r2SCAN gives CsGaCr2O8 (C2/m, No. 12) a Cs-site Vzz of -7.10 ×10²¹ V/m², an EFG asymmetry (Cs) of 0.42, a size of the Cs NMR quadrupolar coupling CQ of 0.589 MHz, a maximum cesium nuclear quadrupole resonance (NQR) frequency of 0.124 MHz, a Ga-site Vzz of 1.10 ×10²¹ V/m² and an EFG asymmetry (Ga) of 0.53.
r2SCAN gives Hf3GaCN (P-3m1, No. 164) a Ga-site Vzz of -15.5 ×10²¹ V/m², an EFG asymmetry (Ga) of 0.00, a size of the Ga NMR quadrupolar coupling CQ of 63.9 MHz, a maximum gallium nuclear quadrupole resonance (NQR) frequency of 32.0 MHz, a C-site Vzz of 0.60 ×10²¹ V/m² and an EFG asymmetry (C) of 0.00.
r2SCAN predicts that lithium holmium tetraphosphate (LiHoP4O12) (C2/c, No. 15) has a Li-site Vzz of -0.177 ×10²¹ V/m², an EFG asymmetry (Li) of 0.30, a size of the Li NMR quadrupolar coupling CQ of 0.171 MHz and a maximum lithium nuclear quadrupole resonance (NQR) frequency of 0.087 MHz.
r2SCAN predicts that Zr2RhAl3 (P6_3/mmc, No. 194) has a Zr-site Vzz of 2.52 ×10²¹ V/m², an EFG asymmetry (Zr) of 0.00, a size of the Zr NMR quadrupolar coupling CQ of 10.7 MHz, a maximum zirconium nuclear quadrupole resonance (NQR) frequency of 3.22 MHz, a Rh-site Vzz of 3.00 ×10²¹ V/m² and an EFG asymmetry (Rh) of 0.00.
r2SCAN predicts that VPd2Au5 (Pbam, No. 55) has a V-site Vzz of 0.85 ×10²¹ V/m², an EFG asymmetry (V) of 0.29, a size of the V NMR quadrupolar coupling CQ of 1.07 MHz, a maximum vanadium nuclear quadrupole resonance (NQR) frequency of 0.227 MHz, a Pd-site Vzz of -2.35 ×10²¹ V/m² and an EFG asymmetry (Pd) of 0.16.
r2SCAN predicts that Zr2NiSi (Amm2, No. 38) has a Ni-site Vzz of 2.67 ×10²¹ V/m², an EFG asymmetry (Ni) of 0.01, a size of the Ni NMR quadrupolar coupling CQ of 10.5 MHz, a maximum nickel nuclear quadrupole resonance (NQR) frequency of 5.24 MHz, a Si-site Vzz of 0.23 ×10²¹ V/m² and an EFG asymmetry (Si) of 0.99.
r2SCAN gives La21Fe8C12Sb7 (Fm-3m, No. 225) a Fe-site Vzz of 4.30 ×10²¹ V/m², an EFG asymmetry (Fe) of 0.26, a C-site Vzz of 1.25 ×10²¹ V/m² and an EFG asymmetry (C) of 0.63.
r²SCAN+rVV10 predicts that KCuTiTeSe2 (Cmcm, No. 63) has a Te-site Vzz of -8.75 ×10²¹ V/m², an EFG asymmetry (Te) of 0.73, a Se-site Vzz of -6.22 ×10²¹ V/m² and an EFG asymmetry (Se) of 0.84.
r²SCAN+rVV10 predicts that Y8Pt3AsTe4 (R-3m, No. 166) has an As-site Vzz of 0.59 ×10²¹ V/m², an EFG asymmetry (As) of 0.00, a size of the As NMR quadrupolar coupling CQ of 4.46 MHz and a maximum arsenic nuclear quadrupole resonance (NQR) frequency of 2.23 MHz.
r2SCAN gives SrYPt2Ga2 (P-3m1, No. 164) a Sr-site Vzz of -5.60 ×10²¹ V/m², an EFG asymmetry (Sr) of 0.00, a size of the Sr NMR quadrupolar coupling CQ of 41.3 MHz, a maximum strontium nuclear quadrupole resonance (NQR) frequency of 6.88 MHz, an Y-site Vzz of -1.54 ×10²¹ V/m² and an EFG asymmetry (Y) of 0.00.
r2SCAN gives SrIr4In2Ge4 (I-42m, No. 121) a Sr-site Vzz of 1.94 ×10²¹ V/m², an EFG asymmetry (Sr) of 0.00, a size of the Sr NMR quadrupolar coupling CQ of 14.3 MHz, a maximum strontium nuclear quadrupole resonance (NQR) frequency of 2.38 MHz, an In-site Vzz of -22.8 ×10²¹ V/m² and an EFG asymmetry (In) of 0.53.
r2SCAN predicts that CaBiTi(PO4)3 (R3c, No. 161) has a P-site Vzz of 3.05 ×10²¹ V/m² and an EFG asymmetry (P) of 0.64.